| compound | space group | functional | remark | result |
|---|---|---|---|---|
| IrWO₅ | Amm2 | PBEsol | without LO-TO splitting | ω_max(Γ) 943 1/cm |
| Ag₃PSe₄ | Pmn2₁ | r²SCAN | - | wavenumber of the most intense infrared band 376 1/cm; absolute infrared intensity of the most intense band 352 km/mol; total integrated IR intensity 1130 km/mol; wavenumber of the highest-lying longitudinal polar phonon 421 1/cm |
| YSc₃Hf | P1̄ | r²SCAN | - | number of electrons outside the atoms per formula unit 0.13 |
| MnNiSi | Pnma | r²SCAN | - | first moment of the normalized manganese partial phonon density of states 196 1/cm; first moment of the normalized nickel partial phonon density of states 221 1/cm; first moment of the normalized silicon partial phonon density of states 347 1/cm |